{"compound": "monoclinic CuLaCsO₃", "space_group": "C2/m, No. 12", "method": "r2SCAN+U", "shortest Cu–O distance [Å]": 1.93, "shortest La–O distance [Å]": 2.43, "shortest Cs–O distance [Å]": 2.97}
{"compound": "tetragonal Al₅Mn₂Sc", "space_group": "I4/mmm, No. 139", "method": "DFT (r2SCAN)", "shortest Mn–Al distance [Å]": 2.59, "shortest Sc–Al distance [Å]": 2.81}
{"compound": "tetragonal Zn₅NiSc", "space_group": "P4/mmm, No. 123", "method": "DFT (r2SCAN)", "shortest Ni–Zn distance [Å]": 2.44, "shortest Zn–Zn bond length [Å]": 2.55, "shortest Sc–Zn distance [Å]": 2.80}
{"compound": "orthorhombic GaRu₄Mn₃", "space_group": "Pmmm, No. 47", "method": "DFT (r2SCAN)", "shortest Mn–Ru distance [Å]": 2.56, "shortest Ru–Ga distance [Å]": 2.59}
{"compound": "triclinic C₂₀H₃₄N₂NiO₄P₂S₄", "space_group": "P1̄, No. 2", "method": "r2SCAN+rVV10", "shortest H–C distance [Å]": 1.08, "shortest N–C distance [Å]": 1.34, "shortest C–C bond length [Å]": 1.38, "shortest C–O distance [Å]": 1.45, "shortest P–O distance [Å]": 1.59, "shortest P–S distance [Å]": 1.99}
{"compound": "trigonal BSeF", "space_group": "P3m1, No. 156", "method": "r2SCAN+rVV10", "shortest B–F distance [Å]": 1.34, "shortest B–Se distance [Å]": 2.10}
{"compound": "triclinic MoTlBr₆", "space_group": "P1̄, No. 2", "method": "r2SCAN+U+rVV10", "shortest Mo–Br distance [Å]": 2.59, "shortest Tl–Br distance [Å]": 2.79}
{"compound": "SrSiF6", "space_group": "R-3m", "method": "DFT (r2SCAN)", "shortest Si–F distance [Å]": 1.69, "shortest Sr–F distance [Å]": 2.66}
{"compound": "tetragonal V₃Nb₂Ag₁₅S₂₀", "space_group": "P4̄2m, No. 111", "method": "r2SCAN+rVV10", "shortest V–S distance [Å]": 2.24, "shortest Nb–S distance [Å]": 2.34, "shortest Ag–S distance [Å]": 2.48}
{"compound": "monoclinic RhSeF", "space_group": "C2/m, No. 12", "method": "r2SCAN+rVV10", "shortest Rh–F distance [Å]": 2.17, "shortest Rh–Se distance [Å]": 2.36}
{"compound": "tetragonal Ga₇Pt₂Sc", "space_group": "I4/mmm, No. 139", "method": "DFT (r2SCAN)", "shortest Pt–Ga distance [Å]": 2.51, "shortest Ga–Ga bond length [Å]": 2.88, "shortest Sc–Ga distance [Å]": 2.88}
{"compound": "tetragonal Ga₄Cu₃MnY₂", "space_group": "P4̄m2, No. 115", "method": "DFT (r2SCAN)", "shortest Cu–Ga distance [Å]": 2.38, "shortest Mn–Ga distance [Å]": 2.51, "shortest Y–Cu distance [Å]": 3.10}
{"compound": "tetragonal Co₂NdAs₂", "space_group": "I4/mmm, No. 139", "method": "DFT (r2SCAN)", "shortest Co–As distance [Å]": 2.32, "shortest Nd–As distance [Å]": 3.17}
{"compound": "Sm3Co3Ga", "space_group": "Cmcm", "method": "DFT (r2SCAN)", "shortest Co–Co bond length [Å]": 2.30, "shortest Co–Ga distance [Å]": 2.49, "shortest Sm–Co distance [Å]": 2.86}
{"compound": "triclinic C₆H₈O₆U", "space_group": "P1̄, No. 2", "method": "r2SCAN+rVV10", "shortest H–C distance [Å]": 1.09, "shortest C–O distance [Å]": 1.25, "shortest U–O distance [Å]": 1.77}
{"compound": "cubic InPtNiTi", "space_group": "F4̄3m, No. 216", "method": "DFT (r2SCAN)", "shortest Ni–In distance [Å]": 2.72, "shortest Ti–Ni distance [Å]": 2.72, "shortest Ti–Pt distance [Å]": 2.72}
{"compound": "Rh3PtGa", "space_group": "C2/c", "method": "DFT (r2SCAN)", "shortest Rh–Ga distance [Å]": 2.67, "shortest Rh–Pt distance [Å]": 2.67, "shortest Rh–Rh bond length [Å]": 2.69}
{"compound": "rhombohedral CeNF", "space_group": "R3̄m, No. 166", "method": "DFT (r2SCAN)", "shortest Ce–N distance [Å]": 2.27, "shortest Ce–F distance [Å]": 2.52}
{"compound": "Ce2SeCl2", "space_group": "R-3m", "method": "r2SCAN+rVV10", "shortest Ce–Cl distance [Å]": 2.91, "shortest Ce–Se distance [Å]": 2.94}
{"compound": "Sm4Pd4Si3", "space_group": "C2/c", "method": "DFT (r2SCAN)", "shortest Pd–Si distance [Å]": 2.43, "shortest Sm–Pd distance [Å]": 3.00}
{"compound": "PrCd11", "space_group": "Pm-3m", "method": "DFT (r2SCAN)", "shortest Cd–Cd bond length [Å]": 2.88, "shortest Pr–Cd distance [Å]": 3.52}
{"compound": "orthorhombic Cu₃Ba₂O₆", "space_group": "Fmmm, No. 69", "method": "DFT (r2SCAN)", "shortest Cu–O distance [Å]": 1.83, "shortest Ba–O distance [Å]": 2.72}
{"compound": "trigonal K₃H₂I", "space_group": "P3̄m1, No. 164", "method": "r2SCAN+rVV10", "shortest K–H distance [Å]": 2.93, "shortest K–I distance [Å]": 3.40}
{"compound": "orthorhombic SbSeI", "space_group": "Pnma, No. 62", "method": "r2SCAN+rVV10", "shortest Sb–Se distance [Å]": 2.62, "shortest Sb–I distance [Å]": 3.14}
{"compound": "MnCoZn4", "space_group": "C2/m", "method": "DFT (r2SCAN)", "shortest Zn–Zn bond length [Å]": 2.41, "shortest Mn–Co distance [Å]": 2.62}
{"compound": "monoclinic BiSmO₄", "space_group": "C2/c, No. 15", "method": "DFT (r2SCAN)", "shortest Bi–O distance [Å]": 2.02, "shortest Sm–O distance [Å]": 2.34}
{"compound": "La5Bi2O12", "space_group": "C2/m", "method": "DFT (r2SCAN)", "shortest Bi–O distance [Å]": 2.12, "shortest La–O distance [Å]": 2.42}
{"compound": "triclinic V₂Cu₂BaO₈", "space_group": "P1̄, No. 2", "method": "DFT (r2SCAN)", "shortest V–O distance [Å]": 1.66, "shortest Cu–O distance [Å]": 1.92, "shortest Ba–O distance [Å]": 2.79}
{"compound": "monoclinic ScMnF₇", "space_group": "P2₁, No. 4", "method": "r2SCAN+U", "shortest Mn–F distance [Å]": 1.74, "shortest Sc–F distance [Å]": 2.01}
{"compound": "trigonal ScBaIO₆", "space_group": "P312, No. 149", "method": "DFT (r2SCAN)", "shortest I–O distance [Å]": 1.89, "shortest Sc–O distance [Å]": 2.11, "shortest Ba–O distance [Å]": 2.71}
{"compound": "orthorhombic BiLa₄TeS₂", "space_group": "Imma, No. 74", "method": "r2SCAN+rVV10", "shortest La–S distance [Å]": 2.96, "shortest La–Bi distance [Å]": 3.24, "shortest La–Te distance [Å]": 3.25}
{"compound": "orthorhombic Bi₃Pt₂Mg₈", "space_group": "Cmmm, No. 65", "method": "DFT (r2SCAN)", "shortest Mg–Pt distance [Å]": 2.72, "shortest Mg–Bi distance [Å]": 2.93}